formula & method & valence offset (film less substrate) [eV] & conduction offset (film less substrate) [eV] \\
\hline
Si(100) [Fd-3m]/KN3(001) [I4/mcm] & r2SCAN+rVV10 with HSE06 band edges & 2.06 & -2.35 \\